[r2SCAN meta-GGA] ZrAl2B6 in P6/mmm: states at the Fermi level per eV per atom of its element (Zr 4d) = 0.48, states at the Fermi level per eV per atom of its element (Al 3p) = 0.048, states at the Fermi level per eV per atom of its element (B 2p) = 0.10
[r2SCAN+rVV10] glassy SiAlON (33.9 at.% Si, 4.2 at.% Al, 37.8 at.% O and 24.2 at.% N) (remark: a learned potential made the glass; this method failed its lab check; its conductivities tend to be low): Allen-Feldman thermal conductivity at 300 K = 1.13 W/(m K), thermal diffusivity at 300 K = 0.579 mm²/s
[r2SCAN+rVV10] CsRbNpS3 in C2/c: field gradient Vzz (Cs) = -4.30 ×10²¹ V/m², field gradient's asymmetry (Cs) = 0.46, quadrupole coupling size (Cs) = 0.357 MHz, highest NQR line (Cs) = 0.075 MHz, field gradient Vzz (Rb) = 3.93 ×10²¹ V/m², field gradient's asymmetry (Rb) = 0.58
[r2SCAN+rVV10] As5 La6 Sb1 in #12: reflectance (450 nm) = 34 %, reflectance (550 nm) = 32 %, reflectance (633 nm) = 34 %, reflectance (650 nm) = 34 %